Computed values

- K on Ga2AsSb(110): r2SCAN with HSE06 band edges (remark: this method failed a lab check: a barrier's change between two contacts on one III–V crystal; this method failed a lab check: a barrier's change between two nitrides or other such compounds on Si or Ge) n-SBH 0.03 eV, p-SBH 0.39 eV
- B1 ErAs(100) contact to orthorhombic Sb2Se3(100): r2SCAN+rVV10 with HSE06 band edges (remark: this method failed a lab check: a barrier's change between two metals on one substrate; 4f levels left out) n-SBH 0.179 eV, p-SBH 1.16 eV
- Pm-3m ZrRu(110) on Imm2 SrSi6N8(100): r2SCAN+rVV10 with HSE06 band edges (remark: this method failed a lab check: a barrier's change between two metals on one substrate) n-SBH 1.55 eV, p-SBH 2.89 eV
- 3C-Ag(111) contact to rhombohedral NdAlO3(11-20): r2SCAN+rVV10 with HSE06 band edges (remark: this method failed a lab check: a barrier's change between two metals on one substrate; 4f levels left out) n-SBH 1.75 eV, p-SBH 3.93 eV